Simulation summary

first-order quasi-harmonic phonons in HSE06 (with r2SCAN's k-mesh correction) predicts that Mg4B6O12S in I-43m has a HSE06 volume at 300 K including vibrational effects of 9.93 A^3/atom and a fraction of the positive contribution to thermal expansion canceled by modes with negative Grüneisen parameters at 300 K (HSE06) of 20 %.